1. PdPtScY (No. 216): r2SCAN energy above hull 60 meV/atom, cohesive energy 5.56 eV/atom, states at Fermi level 0.57 per eV per atom, unenhanced Sommerfeld coefficient 5.40 mJ/(mol K²), density 9.25 g/cm³, formation energy with spin-orbit coupling -1.067 eV/atom
2. Ba3Pd3Zn (No. 12): r2SCAN energy above hull 21 meV/atom, cohesive energy 3.39 eV/atom, states at Fermi level 0.36 per eV per atom, unenhanced Sommerfeld coefficient 5.88 mJ/(mol K²), density 6.69 g/cm³
3. N2WY (No. 62): r2SCAN energy above hull 0.0 meV/atom, cohesive energy 6.67 eV/atom, states at Fermi level 0.06 per eV per atom, unenhanced Sommerfeld coefficient 0.52 mJ/(mol K²), density 10.43 g/cm³, formation energy with spin-orbit coupling -1.243 eV/atom
4. Y3CuZn2 (Cmmm): r2SCAN energy above hull 11 meV/atom, cohesive energy 3.53 eV/atom, states at Fermi level 0.79 per eV per atom, unenhanced Sommerfeld coefficient 11.16 mJ/(mol K²), density 5.80 g/cm³
5. Ba3Ag4Ga2 (C2/m): r2SCAN energy above hull 72 meV/atom, cohesive energy 2.90 eV/atom, states at Fermi level 0.65 per eV per atom, unenhanced Sommerfeld coefficient 13.77 mJ/(mol K²), density 6.10 g/cm³
6. EuMgCd (P-62m): r2SCAN energy above hull 6 meV/atom, cohesive energy 1.93 eV/atom, states at Fermi level 0.89 per eV per atom, unenhanced Sommerfeld coefficient 6.27 mJ/(mol K²), density 5.67 g/cm³
7. CaRhSi3 (No. 107): r2SCAN energy above hull 12 meV/atom, cohesive energy 4.95 eV/atom, states at Fermi level 0.37 per eV per atom, unenhanced Sommerfeld coefficient 4.30 mJ/(mol K²), density 4.41 g/cm³
8. GaLaSi (No. 109): r2SCAN energy above hull 0.0 meV/atom, cohesive energy 4.62 eV/atom, states at Fermi level 0.26 per eV per atom, unenhanced Sommerfeld coefficient 1.86 mJ/(mol K²), density 5.84 g/cm³